According to MACE-MPA-0 (machine-learned potential), Sr2AuCu [R3m] has an atomic volume of 34 Å³ per atom.